First-principles data

| compound | symmetry | functional | energy above the ground-state hull [meV atom⁻¹] | cohesive energy per atom [eV atom⁻¹] | Fermi-level density of states [per eV per atom] | Sommerfeld parameter γ from the bare DOS at EF [mJ/(mol K²)] | mass density [g/cm^3] | SOC-corrected formation energy [eV atom⁻¹] |
|---|---|---|---|---|---|---|---|---|
| CoPt2Se6 | C2/m | r2SCAN+rVV10 | 49 | 4.08 | 0.34 | 7.20 | 8.13 | -0.365 |